Computed values

| Formula | Symmetry | System | Theory | Phonon frequency below which 50% of the heat is carried for a grain size of 100 nm [cm^-1] | Phonon frequency below which 90% of the heat is carried for a grain size of 100 nm [cm^-1] |
|---|---|---|---|---|---|
| BaZnPF | P4/nmm | evaluated at temperature T = 300 K | r2SCAN | 65 | 190 |
| diphosphorus trisulfide (P2S3) | Pmn21 | evaluated at temperature T = 300 K | r²SCAN+rVV10 | 83 | 212 |
| Ba3Sr2Si2N6 | C2/c | evaluated at temperature T = 300 K | r2SCAN | 58 | 255 |
| jeppeite (K2Ti6O13) | C2/m | at 300 K | r2SCAN | 99 | 335 |
| HgGaSbTe | R3m | evaluated at temperature T = 300 K | r²SCAN+rVV10 | 51 | 83 |
| CdIn4Sb4Se | R3m | evaluated at temperature T = 300 K | r²SCAN+rVV10 | 41 | 97 |
| Na2BeB2O5 | C2/c | evaluated at temperature T = 600 K | r2SCAN | 104 | 682 |
| Co(VO)2(PO4)2·4H2O | P-1 | evaluated at temperature T = 300 K | r²SCAN+U | 105 | 333 |
| MnV3O8 | Cm | evaluated at temperature T = 600 K | r²SCAN+U | 79 | 327 |
| WMoSeS3 | P3m1 | evaluated at temperature T = 600 K | r²SCAN+rVV10 | 109 | 158 |
| zinc polonide (ZnPo) | F-43m | evaluated at temperature T = 300 K | r²SCAN+rVV10 | 37 | 77 |
| Ca5VO6 | C2/m | evaluated at temperature T = 600 K | r²SCAN+U | 130 | 262 |